First-principles data

## Sr2Zn3Sn (Fmmm), 119Sn Mössbauer spectrum
DFT-r2SCAN results
isomer shift against CaSnO3 or SnO2 (Sn): 1.91 mm/s
quadrupole splitting (Sn): 0.03 mm/s

## AgCu2SnF8 (C2/m, #12), 119Sn Mössbauer spectroscopy
DFT-r2SCAN results
isomer shift against CaSnO3 or SnO2 (Sn): -0.14 mm/s
quadrupole splitting (Sn): -0.18 mm/s
field gradient Vzz (Sn): 2.04 ×10²¹ V/m²
field gradient's asymmetry (Sn): 0.66

## ScPt2Sn (Fm-3m, #225), 119Sn Mössbauer spectroscopy
DFT-r2SCAN results
isomer shift against CaSnO3 or SnO2 (Sn): 1.41 mm/s
quadrupole splitting (Sn): 0.00 mm/s

## SmPtSn (P-62m, #189), 119Sn Mössbauer spectroscopy
DFT-r2SCAN results
isomer shift against CaSnO3 or SnO2 (Sn): 1.69 mm/s
quadrupole splitting (Sn): -0.65 mm/s
field gradient Vzz (Sn): 7.67 ×10²¹ V/m²
field gradient's asymmetry (Sn): 0.40